Calculated properties

At the r2SCAN level, amorphous Y0.9Al0.1O1.29N0.14 on 4H-SiC (remark: a learned potential made the glass) shows a volumetric mass density of the gate dielectric of 4.783 g/cm³ and a relative permittivity of the insulating film at optical frequencies of 3.932.